| Formula | Symmetry | System | Functional | Result |
|---|---|---|---|---|
| rock-salt MgO | - | chromium interstitial | DD-RSH-CAM | ZPL energy for electron capture by the +3 charge state 4.69 eV; luminescence band width at room temperature for capture of an electron by the defect with charge +3 0.91 eV |
| Ba1 Cl8 Fe2 Tl1 | C2/m | - | r2SCAN+U+rVV10 | cell volume per atom 29.5 Å3/atom |
| LuPtSi | Pnma | - | r2SCAN meta-GGA | real relative permittivity (n² − k²) at 633 nm 2.8; imaginary part of the relative permittivity at 633 nm 14 |
| Cd2 Cl6 Na1 Tl1 | C2/c | - | r2SCAN+rVV10 | Cd–Cl nearest-neighbor distance 2.47 Å; Na–Cl nearest-neighbor distance 2.74 Å; Tl–Cl nearest-neighbor distance 3.08 Å |